According to r²SCAN, TaO(PO₄) in Pnma has a percent change of axes for 1 percent of volume (a) of 0.27, a percent change of axes for 1 percent of volume (b) of 0.36 and a percent change of axes for 1 percent of volume (c) of 0.37.
At the r²SCAN level, Ag5IF4 in C2/m shows an energy above hull of 10 meV/atom, a cohesive energy of 2.90 eV/atom, a density of 7.45 g/cm³ and a formation energy with spin-orbit coupling of -0.980 eV/atom.